DFT results

Calculations on γ-TiCu (P4/nmm) with EAM (force field) yield a cell volume V (4 atoms) of 59.39 Å³ and a volume per atom of 14.85 Å³.
With r2SCAN+rVV10, we obtain for orthorhombic BaMgS₂ (Cmcm, no. 63) a volume of the conventional unit cell of 416.0 Å³ and a number of formula units Z of 4.
Calculations on Li3FeF6 (R-3) with r2SCAN+U yield a unit-cell volume (hexagonal axes, Z = 6) of 622.8 Å³ and a volume per atom of 10.38 Å³.
With r2SCAN+rVV10, we obtain for triclinic B₃HgO₅ (P1̄, no. 2) a volume of the conventional unit cell of 206.8 Å³ and a number of formula units Z of 2.
Calculations on triclinic CNV₆ (P1̄, no. 2) with r²SCAN yield a volume of the conventional unit cell (8 atoms) of 91.28 Å³.
Calculations on In2AuSb3 (P-3m1) with r²SCAN yield a unit cell volume of 160.0 Å³ and a number of atoms in the cell of 6.
Calculations on orthorhombic CaGe₂Te₃ (Immm, no. 71) with PBEsol yield a volume of the conventional unit cell (12 atoms) of 333.9 Å³ and a volume per atom of 27.82 Å³.
Calculations on triclinic HfI₂Se₂ (P1̄, no. 2) with rev-vdW-DF2 yield a unit cell volume of 315.3 Å³ and a number of atoms in the cell of 10.
With vdW-DF2, we obtain for tetragonal BMg₂N₃Zn (I4/mmm, no. 139) a volume of the conventional unit cell of 314.3 Å³ and a number of atoms in the cell of 28.
With MACE-MPA-0 (machine-learned potential), we obtain for trigonal C₄Ta₃Ti₃ (P3m1, no. 156) a cell volume (10 atoms) of 128.9 Å³ and a volume per atom of 12.89 Å³.
With AM05, we obtain for NbMoCSi (Pmm2) a unit cell volume (8 atoms) of 103.3 Å³.
With r2SCANh, we obtain for LiTiOF3 (Pc) a volume of the unit cell of 126.1 Å³ and a number of atoms in the cell of 12.
Calculations on trigonal AuSbSe₂ (P3m1, no. 156) with PET-OMat-S (machine-learned potential) yield a unit cell volume of 122.9 Å³ and a number of atoms in the cell of 4.
With r²SCAN, we obtain for Sc5IrIn4 (P4/mmm) a cell volume V of 211.7 Å³, a number of atoms in the cell of 10 and a volume per atom of 21.17 Å³.
With PBEsol, we obtain for cubic tin disulfide (SnS₂) (Fd3̄m, no. 227) a unit cell volume (Z = 16) of 1112 Å³.
Calculations on monoclinic AsCd₂ISb₂ (C2/c, no. 15) with r2SCAN+rVV10 yield a unit cell volume (24 atoms) of 732.5 Å³.
With r²SCAN, we obtain for hexagonal Mn₅Ni (P6̄2m, no. 189) a volume of the conventional unit cell of 62.15 Å³ and a number of formula units Z of 1.
Calculations on Mn3O5 (P-1) with r2SCAN+U yield a volume of the unit cell (16 atoms) of 171.2 Å³.
Calculations on triclinic Al₃Zn₄ (P1̄, no. 2) with r²SCAN yield a volume of the conventional unit cell (Z = 1) of 106.5 Å³.
Calculations on YSF (P63/mmc) with r2SCAN+D3 yield a unit cell volume (12 atoms) of 234.7 Å³.
With GFN1-xTB (tight binding), we obtain for trigonal C₄Si₃Ta (P3m1, no. 156) a volume of the conventional unit cell (8 atoms) of 95.22 Å³.
Calculations on C₃GaTi₄ MAX phase with r²SCAN yield a cell volume V of 190.4 Å³ and a number of formula units Z of 2.
With MACE-MPA-0 (machine-learned potential), we obtain for orthorhombic Ge₂La₃Pt₄Si₂ (Immm, no. 71) a conventional cell volume (22 atoms) of 465.0 Å³.
With PET-MAD-S 1.6 (machine-learned potential), we obtain for rhombohedral AlN₂W (R3̄m, no. 166) a cell volume V (hexagonal axes) of 109.1 Å³ and a number of atoms in the cell of 12.
With HSE06, we obtain for Rb2KCu3Bi2 (R-3m) a unit cell volume (hexagonal axes, 24 atoms) of 786.4 Å³.
Calculations on monoclinic Ba₂O₂S₂Sn (P2₁/m, no. 11) with PBEsol yield a volume of the unit cell of 317.7 Å³ and a number of formula units Z of 2.
Calculations on orthorhombic HfNiSi₃ (Cmmm, no. 65) with BEEF-vdW yield a unit cell volume of 297.8 Å³, a number of atoms in the cell of 20 and a volume per atom of 14.89 Å³.
With r²SCAN, we obtain for tetragonal HfNa₆O₅ (I4mm, no. 107) a conventional cell volume (24 atoms) of 315.1 Å³.
Calculations on cubic AgCl₆Fr₂Mo (Fm3̄m, no. 225) with optB88-vdW yield a unit-cell volume of 1128 Å³ and a number of formula units Z of 4.
With r²SCAN, we obtain for cubic Cs₄F₁₂Hg₃Sr (Im3̄m, no. 229) a unit-cell volume (Z = 2) of 793.6 Å³ and a volume per atom of 19.84 Å³.
Calculations on rhombohedral Cr₁₅NiO₂₄ (R3, no. 146) with r2SCAN+U yield a cell volume (hexagonal axes, 120 atoms) of 1162 Å³.
With WC, we obtain for cubic germanium selenide a unit cell volume of 172.7 Å³ and a number of atoms in the cell of 8.